* B2 MgLu (Pm-3m): DFT-r2SCAN volume of the conventional unit cell (2 atoms) 51.48 Å³, volume per atom 25.74 Å³
* TlLiCs2Cl6 (Fm-3m): DFT-PBEsol unit-cell volume 1101 Å³, number of atoms in the cell 40
* AuAgO (Cmme): DFT-PBEsol cell volume V (Z = 4) 205.1 Å³, volume per atom 17.09 Å³
* Ba7Sb3N2 (I4/mmm): PET-OMat-S (machine-learned potential) unit cell volume 871.7 Å³, number of formula units Z 2
* Th2CN4 (P-1): r2SCAN+rVV10 cell volume (Z = 1) 106.3 Å³
* SiO2 (P6222): DFT-PBE unit cell volume 126.2 Å³, number of formula units Z 3
* Ni5Fe2 (C2/c): DFT-r2SCAN volume of the unit cell 306.3 Å³, number of formula units Z 4
* AlScBr6 (Fm-3m): DFT-r2SCAN cell volume V 1084 Å³, number of atoms in the cell 32, volume per atom 33.89 Å³